Formula, Space group, Method, Relative coherence contribution to the lattice thermal conductivity at 300 K (r2SCAN) [%], κL anisotropy (max/min) at 300 K from the r²SCAN phonon BTE, "Lattice thermal conductivity along the least conductive direction at 300 K (BTE, r2SCAN) [W/m-K]", Mean fractional phonon linewidth ⟨Γ/ω⟩ at T = 300 K from r²SCAN [%], Mean κ_lat at T = 300 K obtained by solving the phonon Boltzmann equation with r2SCAN force constants [W/m-K]
La3AgIn2Se8, Cmc21, Boltzmann equation in r²SCAN, 40, 1.74, 0.54, 4.3, 0.67